Computed values

Formula  Symmetry  Theory  Result
normal spinel Mg2SnO4  -  PBE+D3  unit-cell volume (Z = 8) 644.4 Å³
Sr4AgAu3Bi4  P-43m  r2SCAN+rVV10  cell volume V 357.2 Å³; number of formula units Z 1
RhPdZn2  P4/mmm  r²SCAN  unit cell volume 54.15 Å³; number of formula units Z 1
Ti3VC2P2  P-3m1  r²SCAN  volume of the conventional unit cell 194.5 Å³; number of formula units Z 2
Y2ZnSb4  P-4m2  r²SCAN  unit cell volume 184.8 Å³; number of formula units Z 1
CsBaI3  Pnma  MACE-MPA-0 (machine-learned potential)  volume of the conventional unit cell (20 atoms) 1049 Å³; volume per atom 52.45 Å³
Ni2ZrSb  Pnma  r²SCAN  unit cell volume 260.6 Å³; number of formula units Z 4
KMn2FeO6  C2/m  r2SCAN+U  unit cell volume (20 atoms) 280.8 Å³
SrZnF4  I4_1/a  r²SCAN  conventional cell volume 345.5 Å³; number of formula units Z 4
Mn2O3  P-1  r2SCAN+U  unit cell volume 113.7 Å³; number of formula units Z 2
Sm11Rh4Hg9  Cmmm  r²SCAN  cell volume V 1175 Å³; number of formula units Z 2; volume per atom 24.47 Å³
K2PtH3  Cmmm  r²SCAN  volume of the unit cell (24 atoms) 481.2 Å³; volume per atom 20.05 Å³
CoGa2S4  I-4  r²SCAN  unit cell volume 289.4 Å³; number of formula units Z 2; volume per atom 20.67 Å³
ordered W0.75Mo0.25O3  R-3  PET-OMAD-S (machine-learned potential)  cell volume V (hexagonal axes) 659.5 Å³; number of atoms in the cell 48
ZrSn2S4Se2  P3m1  rVV10  volume of the conventional unit cell 220.2 Å³; number of atoms in the cell 9
RuI2Cl2  Cmmm  r2SCAN+rVV10  conventional cell volume 281.1 Å³; number of atoms in the cell 10
Ca3N2  P-3m1  r²SCAN  unit cell volume 85.63 Å³; number of atoms in the cell 5
HfNiAl  Pnma  r²SCAN  unit-cell volume 186.1 Å³; number of formula units Z 4
Ba2Sr2Bi2S  I4/mmm  r²SCAN  cell volume V 565.8 Å³; number of formula units Z 2; volume per atom 40.42 Å³
Sr8Al12O21Te2  Pm  r²SCAN  unit cell volume (Z = 1) 797.2 Å³
Dy2Zr2O7 pyrochlore  -  HSE06  volume of the conventional unit cell (88 atoms) 1146 Å³
Ba3BiBr3  Pm-3m  r2SCAN+rVV10  cell volume (7 atoms) 311.9 Å³; volume per atom 44.56 Å³
Mo3WSi8  Immm  MACE-MPA-0 (machine-learned potential)  unit-cell volume 325.4 Å³; number of formula units Z 2; volume per atom 13.56 Å³
NaIrIn4  Fmmm  r²SCAN  unit cell volume (48 atoms) 1136 Å³